Simulation summary

orthorhombic arsenic by r2SCAN+rVV10 → averaged As self-IFC 144 N/m
Rb₄Ac₃PuS₈ (R3̄m) by r2SCAN+rVV10 → Rb 4p PDOS per atom integrated over occupied states 6.0, band center ε_4p − E_VBM of occupied Rb states -11.16 eV, Ac 6d PDOS per atom integrated over occupied states 1.7, Ac 5f PDOS per atom integrated over occupied states 0.5, band center ε_5f − E_VBM of occupied Ac states -2.98 eV, Pu 6d PDOS per atom integrated over occupied states 1.9
Cs₂KPdF₆ (I4/mmm) by r²SCAN → ratio of bulk modulus to shear modulus 2.19, longitudinal sound velocity 3.68 km/s, transverse elastic wave velocity vt 1.96 km/s, Debye-averaged speed of sound 2.19 km/s, θD 244 K, minimal lattice thermal conductivity (k_min) 0.59 W/mK
Ta₂Cu (Fmmm) by PET-OMat-S (machine-learned potential) → lowest optical phonon frequency at Γ (imaginary shown as negative) 85.87 cm⁻¹
Mg₂Au₄AlSn (R3̄m) by r²SCAN → elastic tensor component C11 143 GPa, elastic tensor component C12 85.1 GPa, elastic tensor component C13 71.7 GPa, elastic tensor component C33 104 GPa, elastic tensor component C44 12.0 GPa, elastic tensor component C14 -15.0 GPa
Y3Rh9Sn3B2 (P-62m) by r²SCAN → E_f -0.79 eV/atom
ScMgPdIn (F4̄3m) by r²SCAN → λ_dip (reflectance) 490 nm, R_min at the reflectivity dip 26 %
BiSnSbO₆ (P312), Sb on the Sn site (Sb_Sn), in the growth that favours it most by r2SCAN with HSE06 band edges → ΔEf(q = +1) with the Fermi energy at the VBM -2.23 eV, ΔEf(q = -1) with the Fermi energy at the VBM 3.83 eV
CuZnAl₄ (I4₁/amd) by r²SCAN → reflectivity at 450 nm 76 %, reflectivity at 550 nm 57 %, reflectivity at 633 nm 43 %, reflectivity at 650 nm 41 %
BaYF5 (P21/m) by r2SCAN shifted to the HSE06 gap → photon energy hν at the 1 per micron onset of direct absorption 9.28 eV, computed excess of the optical onset over the energy gap 0.44 eV, photon energy hν at the 10 per micron onset of direct absorption 10.15 eV, absorption coefficient at 589 nm from direct transitions 0.00 per μm, theoretical maximum power conversion efficiency of a 0.5 μm thick solar cell from direct absorption 0.0 %
HfZrMnRu (P4mm) by r²SCAN → Re(ε) at 633 nm 2.4, ε2 at 633 nm 19
FrLiS (P4/nmm) by r2SCAN+rVV10 → cell volume per atom 26.8 Å³ per atom
Ag₂PdAlF₆ (P1̄) by r²SCAN → Bader partial charge averaged over Ag sites 0.74 e, Bader partial charge averaged over Pd sites 0.80 e, Bader partial charge averaged over Al sites 2.64 e, Bader partial charge averaged over F sites -0.82 e
Fe(H2PO4)2·2H2O (P21/c) by r2SCAN+U+rVV10 → averaged Fe self-IFC 164 N/m, averaged H self-IFC 225 N/m, averaged P self-IFC 1052 N/m, averaged O self-IFC 441 N/m
Ba₄NiRe₂O₁₂ (R3̄m) by r2SCAN+U → energy above the hull (EAH) 0.0 meV atom⁻¹, density ρ 7.48 g cm⁻³, SOC-corrected formation energy -2.553 eV/atom
Sc3AgGa5 (P-62m) by r²SCAN → absorption cross section per unit volume of a small sphere in water from 400 to 700 nm 11 μm²/μm³, absorption cross section per unit volume of a small sphere in water from 700 to 1350 nm 3.5 μm²/μm³